First-principles data

Q: What does r²SCAN+rVV10 give for PtVGeSi (P4mm)?
A: The DOS near EF (about ±0.2 eV) is 0.622 states/eV per atom.

Task: estimate the r²SCAN+SOC result for tetragonal TaZn (P4/mmm).
Answer: DOS near EF (about ±0.2 eV) 0.392 states/eV per atom, mean Fermi velocity ⟨vF⟩ 6.692 10⁵ m/s, direction-averaged Drude plasma frequency 5.779 eV, Drude plasma frequency for light polarized in the basal plane 6.581 eV, ρ × λ (directional average) 10.73 10⁻¹⁶ Ω m² and product of resistivity and electron mean free path in the ab plane 8.478 10⁻¹⁶ Ω m²

Q: What does rVV10 give for trigonal HfTe6Ti2 (P-31m) (-1% isotropic strain within the (0001) plane)?
A: The DOS near EF (about ±0.2 eV) is 0.500 states/eV per atom, the strain-induced change in total energy is 1.668 meV atom⁻¹ and the mean biaxial stress (tension positive) is -0.836 GPa.

Q: What does PBEsol give for tetragonal Hg2InY2 (P4/mbm) (-1.5% isotropic strain within the (100) plane)?
A: The DOS near EF (about ±0.2 eV) is 0.645 states/eV per atom, the strain-induced change in total energy is 3.661 meV atom⁻¹ and the mean biaxial stress (tension positive) is -1.518 GPa.

Task: estimate the LDA result for orthorhombic NbRh5 (Cmmm) (+2.4% biaxial (001) strain at constant perpendicular cell length).
Answer: DOS near EF (about ±0.2 eV) 0.923 states/eV per atom

Q: What does PBEsol give for rhombohedral Au2IrSc4Zn (R-3m)?
A: The DOS near EF (about ±0.2 eV) is 0.721 states/eV per atom.

Q: What does PBEsol give for orthorhombic Cl6Cu2Ra (Immm) (in the unit cell of RaAg2Cl6)?
A: The DOS near EF (about ±0.2 eV) is 0.553 states/eV per atom.

Q: What does r²SCAN give for IrPd4Zn5 (P4/mmm)?
A: The DOS near EF (about ±0.2 eV) is 0.260 states/eV per atom.

Q: What does LDA give for tetragonal RuTa3 (P4/mmm)?
A: The DOS near EF (about ±0.2 eV) is 0.464 states/eV per atom and the mean Fermi velocity ⟨vF⟩ is 5.357 10⁵ m/s.

Q: What does GAM give for hexagonal CuNi5 (P-6m2)?
A: The DOS near EF (about ±0.2 eV) is 1.728 states/eV per atom, the spin polarization near the Fermi level is -82.17 % and the largest atomic spin magnetic moment is 0.715 Bohr magnetons.

Task: estimate the HSEsol result for rock-salt ZrN (Fm-3m) (+2.4% uniaxial strain along [001], other dimensions held).
Answer: DOS near EF (about ±0.2 eV) 0.280 states/eV per atom, mean Fermi velocity ⟨vF⟩ 11.80 10⁵ m/s, strain-induced change in total energy 12.44 meV atom⁻¹ and stress along the uniaxial loading direction (positive for tension) 13.11 GPa

Task: estimate the r²SCAN result for Mn3Ga2Al (Cmmm) (+1.5% shear strain between [010] and [001]).
Answer: DOS near EF (about ±0.2 eV) 0.454 states/eV per atom, spin polarization near the Fermi level -32.99 %, largest atomic spin magnetic moment 3.005 Bohr magnetons, strain-induced change in total energy 0.892 meV atom⁻¹ and shear stress 1.444 GPa

Task: estimate the PBEsol result for tetragonal As2AuBaNb (I-4m2).
Answer: DOS near EF (about ±0.2 eV) 0.877 states/eV per atom, Hill-averaged shear modulus GH 26.37 GPa, E_VRH 70.01 GPa, stiffness matrix element C11 110.6 GPa, stiffness matrix element C12 74.82 GPa and stiffness matrix element C13 44.68 GPa

Q: What does LDA give for the (11-20) facet of trigonal N2PU2 (P-3m1) (7.5 Å thick film)?
A: The DOS near EF (about ±0.2 eV) is 1.883 states/eV per atom, the spin polarization near the Fermi level is 65.35 % and the largest atomic spin magnetic moment is 0.919 Bohr magnetons.

Task: estimate the r²SCAN-L result for hexagonal CMgTi2 (P6_3/mmc).
Answer: DOS near EF (about ±0.2 eV) 0.742 states/eV per atom

Task: estimate the r²SCAN+rVV10+SOC result for tetragonal Al2BaIrRh (I-4m2).
Answer: DOS near EF (about ±0.2 eV) 0.266 states/eV per atom

Task: estimate the PBEsol result for tetragonal MoRu5Si4 (P4/mmm).
Answer: DOS near EF (about ±0.2 eV) 0.310 states/eV per atom, Hill-averaged shear modulus GH 123.8 GPa, E_VRH 324.2 GPa, stiffness matrix element C11 528.1 GPa, stiffness matrix element C12 145.4 GPa and stiffness matrix element C13 177.5 GPa

Q: What does PBEsol+SOC give for trigonal C2N3Ta4W (P3m1)?
A: The DOS near EF (about ±0.2 eV) is 0.269 states/eV per atom.

Q: What does TASK give for trigonal S3Se3WZr2 (P3m1)?
A: The DOS near EF (about ±0.2 eV) is 0.186 states/eV per atom.

Q: What does PBEsol give for monoclinic AgCo6Cu (C2/m)?
A: The DOS near EF (about ±0.2 eV) is 1.223 states/eV per atom, the spin polarization near the Fermi level is -75.04 % and the largest atomic spin magnetic moment is 1.718 Bohr magnetons.

Task: estimate the r²SCAN+rVV10 result for Ti2Sn (P63/mmc) (-3% uniaxial strain along [11-20]).
Answer: DOS near EF (about ±0.2 eV) 0.500 states/eV per atom, strain-induced change in total energy 9.291 meV atom⁻¹ and stress along the uniaxial loading direction (positive for tension) -5.419 GPa

Task: estimate the M11-L result for cubic MoNb (Pm-3m).
Answer: DOS near EF (about ±0.2 eV) 0.750 states/eV per atom and mean Fermi velocity ⟨vF⟩ 6.484 10⁵ m/s

Task: estimate the HSE06 result for the (100) facet of tetragonal Hf3Si (I-4) (10.8 Å thick film).
Answer: DOS near EF (about ±0.2 eV) 0.552 states/eV per atom

Task: estimate the PBEsol result for Ni3ZnC (Pm-3m) (+1.6% biaxial strain in the (001) plane, other dimensions held).
Answer: DOS near EF (about ±0.2 eV) 0.963 states/eV per atom, strain-induced change in total energy 8.310 meV atom⁻¹ and mean biaxial stress (tension positive) 7.685 GPa

Task: estimate the r²SCAN result for orthorhombic Cu2Ni (Cmmm).
Answer: DOS near EF (about ±0.2 eV) 0.628 states/eV per atom

Q: What does r²SCAN give for rhombohedral AgAu2CuIn2 (R3m)?
A: The DOS near EF (about ±0.2 eV) is 0.381 states/eV per atom.

Task: estimate the WC result for trigonal N2OTi6 (P-31m).
Answer: DOS near EF (about ±0.2 eV) 0.911 states/eV per atom

Q: What does MS-PBEl give for tetragonal Nb5Ru2Ta (I4/mmm)?
A: The DOS near EF (about ±0.2 eV) is 0.575 states/eV per atom.

Q: What does optB88-vdW give for orthorhombic MnTa5 (Cmmm) (-4.5% isotropic strain within the (001) plane)?
A: The DOS near EF (about ±0.2 eV) is 0.996 states/eV per atom.

Q: What does HSE06+D3(BJ) give for HfTiSe2Te2 (P-3m1)?
A: The DOS near EF (about ±0.2 eV) is 0.288 states/eV per atom.

Task: estimate the rMS-RPBEl result for rhombohedral Ag4In2Sn (R-3m).
Answer: DOS near EF (about ±0.2 eV) 0.339 states/eV per atom

Q: What does LAK give for orthorhombic Co2MoW (Cmmm) (in the unit cell of TaMoCo2)?
A: The DOS near EF (about ±0.2 eV) is 0.645 states/eV per atom, the mean Fermi velocity ⟨vF⟩ is 4.531 10⁵ m/s, the spin polarization near the Fermi level is -9.44 % and the largest atomic spin magnetic moment is 1.862 Bohr magnetons.